DFT (r2SCAN) run on Pd6BiSe (R-3m) finished: number of electrons in occupied 4d states per Pd atom = 9.4, mean energy of the filled palladium 4d states measured from the Fermi level = -2.53 eV, number of electrons in occupied 6s states per Bi atom = 1.7, mean energy of the filled bismuth 6s states measured from the Fermi level = -11.12 eV, number of electrons in occupied 6p states per Bi atom = 3.0, mean energy of the filled bismuth 6p states measured from the Fermi level = -4.17 eV